1. Zr3TiNb2Ge4 [Amm2], +6.75% shear strain between [001] and [010]: DFT-HSE06 N(E) within ~0.2 eV of EF 0.376 states/eV per atom, total energy per atom referenced to zero strain 25.67 meV atom⁻¹, σ_shear 6.792 GPa
2. rhombohedral Bi2Se3, holes: HSE06 + SOC Seebeck coefficient S at T = 600 K and doping concentration 1e+19 cm⁻³ 255 μV/K, Seebeck coefficient S at T = 600 K and doping concentration 1e+20 cm⁻³ 208 μV/K, Seebeck coefficient S at T = 600 K and doping concentration 1e+21 cm⁻³ 89 μV/K